DFT results

With r²SCAN, we obtain for WRuB (C2/m) a Fermi-level DOS projected onto W 5d orbitals (per eV per W atom) of 0.65, a Fermi-level DOS projected onto Ru 4d orbitals (per eV per Ru atom) of 0.63 and a Fermi-level DOS projected onto B 2p orbitals (per eV per B atom) of 0.10.

With r²SCAN, we obtain for Ti3Mn2Rh (P4/mmm) a Fermi-level DOS projected onto Ti 3d orbitals (per eV per Ti atom) of 0.26, a Fermi-level DOS projected onto Mn 3d orbitals (per eV per Mn atom) of 0.68 and a Fermi-level DOS projected onto Rh 4d orbitals (per eV per Rh atom) of 0.16.

With r²SCAN, we obtain for Ta3Mo13 (Amm2) a Fermi-level DOS projected onto Ta 5d orbitals (per eV per Ta atom) of 0.29 and a Fermi-level DOS projected onto Mo 4d orbitals (per eV per Mo atom) of 0.45.

Calculations on Mg4TiZn5 (P4/mmm) with r²SCAN yield a Fermi-level DOS projected onto Ti 3d orbitals (per eV per Ti atom) of 1.41 and a Fermi-level DOS projected onto Zn 3d orbitals (per eV per Zn atom) of 0.008.

With r²SCAN, we obtain for NbPtGa (P-6m2) a Fermi-level DOS projected onto Nb 4d orbitals (per eV per Nb atom) of 0.79, a Fermi-level DOS projected onto Pt 5d orbitals (per eV per Pt atom) of 0.42, a Fermi-level DOS projected onto Ga 4s orbitals (per eV per Ga atom) of 0.062 and a Fermi-level DOS projected onto Ga 4p orbitals (per eV per Ga atom) of 0.23.

With r²SCAN, we obtain for ScMgZn (P-62m) a Fermi-level DOS projected onto Sc 3d orbitals (per eV per Sc atom) of 1.08 and a Fermi-level DOS projected onto Zn 3d orbitals (per eV per Zn atom) of 0.009.

With r2SCAN+rVV10, we obtain for YZnTe2 (Amm2) a Fermi-level DOS projected onto Y 4d orbitals (per eV per Y atom) of 0.31, a Fermi-level DOS projected onto Zn 3d orbitals (per eV per Zn atom) of 0.005, a Fermi-level DOS projected onto Te 5s orbitals (per eV per Te atom) of 0.004 and a Fermi-level DOS projected onto Te 5p orbitals (per eV per Te atom) of 0.12.

With r²SCAN, we obtain for Ca3YPd4 (P4/mmm) a Fermi-level DOS projected onto Ca 3d orbitals (per eV per Ca atom) of 0.24, a Fermi-level DOS projected onto Y 4d orbitals (per eV per Y atom) of 0.57 and a Fermi-level DOS projected onto Pd 4d orbitals (per eV per Pd atom) of 0.11.

With r2SCAN+rVV10, we obtain for BaNiSb (P213) a Fermi-level DOS projected onto Ba 5d orbitals (per eV per Ba atom) of 0.29, a Fermi-level DOS projected onto Ni 3d orbitals (per eV per Ni atom) of 0.57, a Fermi-level DOS projected onto Sb 5s orbitals (per eV per Sb atom) of 0.017 and a Fermi-level DOS projected onto Sb 5p orbitals (per eV per Sb atom) of 0.43.

With r²SCAN, we obtain for Hf2Rh5Al (Pbam) a Fermi-level DOS projected onto Hf 5d orbitals (per eV per Hf atom) of 0.21, a Fermi-level DOS projected onto Rh 4d orbitals (per eV per Rh atom) of 0.64 and a Fermi-level DOS projected onto Al 3p orbitals (per eV per Al atom) of 0.21.

Calculations on Ta2MoTe6 (C2/m) with r2SCAN+rVV10 yield a Fermi-level DOS projected onto Ta 5d orbitals (per eV per Ta atom) of 0.36, a Fermi-level DOS projected onto Mo 4d orbitals (per eV per Mo atom) of 0.47, a Fermi-level DOS projected onto Te 5s orbitals (per eV per Te atom) of 0.006 and a Fermi-level DOS projected onto Te 5p orbitals (per eV per Te atom) of 0.19.

With r²SCAN, we obtain for HfTi3C2S2 (P3m1) a Fermi-level DOS projected onto Hf 5d orbitals (per eV per Hf atom) of 0.20, a Fermi-level DOS projected onto Ti 3d orbitals (per eV per Ti atom) of 0.42, a Fermi-level DOS projected onto C 2p orbitals (per eV per C atom) of 0.024 and a Fermi-level DOS projected onto S 3p orbitals (per eV per S atom) of 0.027.